{"formula": "PbSi2Ge", "sg": "Cm", "xc": "HSE06", "mixing enthalpy with respect to C2/m PbSi3 and C2/m PbGe3 [meV per atom]": 11.05}